At the r²SCAN level, rock-salt LaN [Fm-3m] shows a hull distance of 12 meV per atom, an E_coh of 5.88 eV per atom and a mass per unit volume of 6.80 g/cm3. As measured, it has a cohesive energy of 1205 kJ/mol (heats of formation) and a density of 6.73 g/cm³ (cubic, 298 K).
At the r2SCAN+U level, MgMnInO4 [P4122] shows an E(VB) − E(VB−1) in the spin channel of the valence-band maximum of 0.00 eV.
According to SCAN, CsRb2Au3Bi2 [R-3m] (remark: doubtful) has an electron effective mass m* of 0.35 m_0.
At the r2SCAN+rVV10 level, non-crystalline B37H32C31 (ρ = 2.208 g/cm³) (remark: a learned potential made the glass; the glass is under strong stress) shows a pressure of 16.3 GPa.
At the HSE06 level, Mn2Fe3W(PO4)6 [R3] shows a computed VBM–CBM gap of 2.00 eV.
At the sX-LDA level, the (010) ordered In0.5Al0.5P0.5As0.5 surface [Cm] (thickness t = 6.1 Å) shows an E_vac − E_CBM of 4.88 eV.
At the HSE06 + spin-orbit coupling level, electron carriers in K4PbF6 [R-3c] (remark: The electrons are so heavy that they may hop rather than move in bands, which the calculation assumes) shows a S at carrier concentration 1e+18 cm⁻³ and T = 300 K of -788 uV/K, a S at carrier concentration 1e+19 cm⁻³ and T = 300 K of -589 uV/K, a S at carrier concentration 1e+20 cm⁻³ and T = 300 K of -390 uV/K and a S at carrier concentration 1e+21 cm⁻³ and T = 300 K of -188 uV/K.
At the r²SCAN level, a disordered solid solution of Ir0.25Pb0.75O2 [P42/mnm] shows a site-averaged size of the atomic-sphere spin moment on iridium of 0.52 Bohr magnetons and a site-averaged size of the atomic-sphere spin moment on oxygen of 0.05 Bohr magnetons.